Calculated properties

Crystal  Symmetry  Theory  Result
ZnPbSeTe  R3m, no. 160  SevenNet-0 (machine-learned potential)  volume of the unit cell (hexagonal axes) 408.8 Å³; number of atoms in the cell 12
TaYN2O  Pmc2_1, no. 26  r2SCAN  unit cell volume (10 atoms) 130.2 Å³; volume per atom 13.02 Å³
Rh2H3  P-4m2, no. 115  PBEsol  cell volume V 37.15 Å³; number of formula units Z 1
Re7Ta3  P3m1, no. 156  PBEsol  unit cell volume (10 atoms) 155.6 Å³; volume per atom 15.56 Å³